Computed values

MACE-MPA-0 (machine-learned potential) gives BaSrLaRuO6 [No. 146] (+1.5% uniaxial strain along [11-20]) (remark: not the ground state) a lowest Γ-point phonon frequency excluding acoustic modes (imaginary reported as negative) of 48.34 1/cm.

MACE-MPA-0 (machine-learned potential) predicts that Fe2Pd8Ir [No. 12] has a lowest Γ-point phonon frequency excluding acoustic modes (imaginary reported as negative) of 92.39 1/cm.